Computed values

Crystal	Symmetry	Method	Result
YMnGe (yttrium manganese germanide)	P4/nmm	r²SCAN	Drude plasma frequency 0.53 eV; RMS Fermi velocity 1.10 ×10⁵ m/s; interconnect figure of merit ρλ 209 ×10⁻¹⁶ Ω m²; smallest principal plasma frequency 0.48 eV; plasma frequency along the direction where it is highest 0.62 eV; ρ × λ (best axis) 161 ×10⁻¹⁶ Ω m²
La₂YAs₂ (lanthanum yttrium arsenide)	P4/mbm	r2SCAN+rVV10	Drude plasma frequency 2.41 eV; RMS Fermi velocity 2.78 ×10⁵ m/s; interconnect figure of merit ρλ 25.9 ×10⁻¹⁶ Ω m²; smallest principal plasma frequency 2.23 eV; plasma frequency along the direction where it is highest 2.74 eV; ρ × λ (best axis) 20.4 ×10⁻¹⁶ Ω m²
intermetallic Y₂RuPdGa₄	Amm2	r²SCAN	Drude plasma frequency 3.80 eV; RMS Fermi velocity 3.87 ×10⁵ m/s; interconnect figure of merit ρλ 14.4 ×10⁻¹⁶ Ω m²; smallest principal plasma frequency 3.16 eV; plasma frequency along the direction where it is highest 4.41 eV; ρ × λ (best axis) 11.4 ×10⁻¹⁶ Ω m²
intermetallic CaIn₅Ga	P4/mmm	r²SCAN	Drude plasma frequency 6.34 eV; RMS Fermi velocity 10.4 ×10⁵ m/s; interconnect figure of merit ρλ 14.1 ×10⁻¹⁶ Ω m²; smallest principal plasma frequency 6.12 eV; plasma frequency along the direction where it is highest 6.44 eV; ρ × λ (best axis) 13.9 ×10⁻¹⁶ Ω m²
Cu5Sn	F-43m	r²SCAN	Drude plasma frequency 6.93 eV; RMS Fermi velocity 7.76 ×10⁵ m/s; interconnect figure of merit ρλ 8.59 ×10⁻¹⁶ Ω m²
CrTeSe	P3m1	r2SCAN+rVV10	Drude plasma frequency 3.96 eV; RMS Fermi velocity 5.74 ×10⁵ m/s; interconnect figure of merit ρλ 18.7 ×10⁻¹⁶ Ω m²; smallest principal plasma frequency 2.61 eV; plasma frequency along the direction where it is highest 4.49 eV; ρ × λ (best axis) 14.7 ×10⁻¹⁶ Ω m²
Gd2IrAl4Ge2	I4/mmm	r²SCAN	Drude plasma frequency 2.73 eV; RMS Fermi velocity 5.08 ×10⁵ m/s; interconnect figure of merit ρλ 35.3 ×10⁻¹⁶ Ω m²; smallest principal plasma frequency 1.50 eV; plasma frequency along the direction where it is highest 3.17 eV; ρ × λ (best axis) 26.0 ×10⁻¹⁶ Ω m²
SrRuRhP₂ (strontium ruthenium rhodium phosphide)	I-4m2	r²SCAN	Drude plasma frequency 3.61 eV; RMS Fermi velocity 5.50 ×10⁵ m/s; interconnect figure of merit ρλ 22.3 ×10⁻¹⁶ Ω m²; smallest principal plasma frequency 2.22 eV; plasma frequency along the direction where it is highest 4.14 eV; ρ × λ (best axis) 17.5 ×10⁻¹⁶ Ω m²
intermetallic CaLa₄Ru₂	P2₁/m	r²SCAN	Drude plasma frequency 1.70 eV; RMS Fermi velocity 2.41 ×10⁵ m/s; interconnect figure of merit ρλ 43.6 ×10⁻¹⁶ Ω m²; smallest principal plasma frequency 1.44 eV; plasma frequency along the direction where it is highest 1.97 eV; ρ × λ (best axis) 35.7 ×10⁻¹⁶ Ω m²
Ca₂Pt₃AgSi₄ (calcium platinum silver silicide)	P-4m2	r²SCAN	Drude plasma frequency 4.77 eV; RMS Fermi velocity 6.32 ×10⁵ m/s; interconnect figure of merit ρλ 14.2 ×10⁻¹⁶ Ω m²; smallest principal plasma frequency 2.79 eV; plasma frequency along the direction where it is highest 5.49 eV; ρ × λ (best axis) 10.7 ×10⁻¹⁶ Ω m²
La3Ga4Ge4	P2/m	r²SCAN	Drude plasma frequency 2.37 eV; RMS Fermi velocity 6.00 ×10⁵ m/s; interconnect figure of merit ρλ 55.0 ×10⁻¹⁶ Ω m²; smallest principal plasma frequency 1.41 eV; plasma frequency along the direction where it is highest 2.78 eV; ρ × λ (best axis) 41.8 ×10⁻¹⁶ Ω m²
ZrCo₃B₂ (zirconium cobalt boride)	R-3m	r²SCAN	Drude plasma frequency 3.16 eV; RMS Fermi velocity 3.27 ×10⁵ m/s; interconnect figure of merit ρλ 17.5 ×10⁻¹⁶ Ω m²; smallest principal plasma frequency 2.31 eV; plasma frequency along the direction where it is highest 4.40 eV; ρ × λ (best axis) 9.37 ×10⁻¹⁶ Ω m²